Computed values

PBE0 predicts that Sr24Ca7ZnO32 in R3m has a unit-cell volume (hexagonal axes) of 3149 Å³ and a number of formula units Z of 3.

SG4 predicts that La5BiSe4 in I4/m has a unit-cell volume (Z = 2) of 573.7 Å³ and a volume per atom of 28.68 Å³.

MS2 gives tetragonal CsAuCl3 perovskite in No. 139 a unit-cell volume of 615.0 Å³, a number of atoms in the cell of 20 and a volume per atom of 30.75 Å³.

r2SCAN meta-GGA predicts that Ti5ZnSb2 in No. 140 has a unit-cell volume (32 atoms) of 562.2 Å³.

r2SCAN meta-GGA gives Ba4YSbO8 in No. 65 a unit-cell volume (Z = 2) of 478.0 Å³.

MACE-MPA-0+D3(BJ) (machine-learned potential) gives greenockite (CdS) a unit-cell volume of 101.3 Å³, a number of formula units Z of 2 and a volume per atom of 25.33 Å³.

HSE06 hybrid DFT predicts that Pb4S2SeTe in No. 8 has a unit-cell volume of 466.1 Å³ and a number of formula units Z of 2.

MACE-MPA-0 (machine-learned potential) gives Mg7ZnO8 in Cmmm a unit-cell volume of 310.3 Å³ and a number of atoms in the cell of 32.

SevenNet-0 (machine-learned potential) predicts that GeP2 in Pa-3 has a unit-cell volume of 217.2 Å³ and a number of formula units Z of 4.

PET-MAD-S 1.6 (machine-learned potential) gives η-AuSn4 in No. 68 a unit-cell volume (Z = 4) of 511.6 Å³.

r2SCAN meta-GGA predicts that CaSnO3 in No. 63 has a unit-cell volume (20 atoms) of 243.6 Å³ and a volume per atom of 12.18 Å³.

r2SCAN meta-GGA gives NiTi4S8 in F-43m a unit-cell volume (Z = 4) of 955.2 Å³.

r2SCAN+rVV10 gives Rb2CdSnBr6 in No. 148 a unit-cell volume (hexagonal axes, 30 atoms) of 1031 Å³.

PBE+D3(BJ) gives AgSbO2 in No. 99 a unit-cell volume (Z = 1) of 58.70 Å³ and a volume per atom of 14.68 Å³.

r2SCAN meta-GGA predicts that CaNiGe2 in Cmcm has a unit-cell volume of 291.5 Å³, a number of atoms in the cell of 16 and a volume per atom of 18.22 Å³.

r2SCAN meta-GGA gives TaNb2WO8 in P-1 a unit-cell volume of 138.8 Å³ and a number of atoms in the cell of 12.

r2SCAN meta-GGA predicts that Ti3O2F in No. 123 has a unit-cell volume (Z = 1) of 70.20 Å³.

r2SCAN meta-GGA predicts that B2 RhIn has a unit-cell volume of 32.90 Å³ and a number of formula units Z of 1.

optB86b-vdW gives IrPdGeSi in No. 31 a unit-cell volume of 122.7 Å³, a number of atoms in the cell of 8 and a volume per atom of 15.34 Å³.

r2SCAN meta-GGA gives OsSbTe in No. 14 a unit-cell volume of 269.8 Å³ and a number of formula units Z of 4.

r2SCAN meta-GGA gives NiB in Cmcm a unit-cell volume (8 atoms) of 63.20 Å³.

r2SCAN meta-GGA gives Zr2AuCu in No. 25 a unit-cell volume of 74.27 Å³ and a number of formula units Z of 1.

r2SCAN+rVV10 predicts that Pt2Bi3Sb in No. 148 has a unit-cell volume (hexagonal axes) of 890.3 Å³ and a number of formula units Z of 6.

PET-OMat-S (machine-learned potential) gives LuSc2In2N5 in No. 44 a unit-cell volume of 250.1 Å³, a number of formula units Z of 2 and a volume per atom of 12.50 Å³.